Simulation summary

When ordered GaSe0.75S0.25 in P6_3/mmc, #194 (wavelength: 405, thickness: 500, diameter: 20, bias: 1.2, gap: HSE06, bands: semilocal) is calculated with a photodiode's simulation (drift-diffusion, with HSE06's gap and AMSET on r²SCAN's bands), the photodiode cut-off frequency is 38.56 GHz, the quantum efficiency at a wavelength of 405 nm is 67 %, the bandwidth × quantum efficiency is 25.79 GHz and the saturation photocurrent density is 6409.2 A/cm².
When GeO2 in Pa-3 (wavelength: 248, thickness: 2000, diameter: 50, bias: 3, gap: HSE06, bands: semilocal, permittivity: 4.8) is calculated with a photodiode's simulation (drift-diffusion from r²SCAN+rVV10 and HSE06, with an input set by hand) (remark: with an input set by hand), the photodiode cut-off frequency is 19.38 GHz, the quantum efficiency at a wavelength of 248 nm is 100 %, the bandwidth × quantum efficiency is 19.38 GHz and the saturation photocurrent density is 601.6 A/cm².
When NaGe2N3 in Cmc2_1, #36 (wavelength: 355, thickness: 2000, diameter: 50, bias: 3, gap: HSE06, bands: semilocal) is calculated with a photodiode's simulation (drift-diffusion, with HSE06's gap and AMSET on r²SCAN's bands) (remark: for evenly absorbed light, since the calculation absorbs none), the photodiode cut-off frequency is 1.47 GHz and the saturation photocurrent density is 238.8 A/cm².